Simulation summary

When YKCs2H6 in Fm-3m (gap: HSE06, wavelength: 589, thickness: 500) is calculated with DFT (r2SCAN), the calculated Kane energy E_P of the lowest direct interband transition is 1.80 eV.

We ran DFT (r2SCAN) on EuNd2S4 in I-42d (remark: 4f levels left out) and found that its calculated Kane energy E_P of the lowest direct interband transition is 0.00 eV.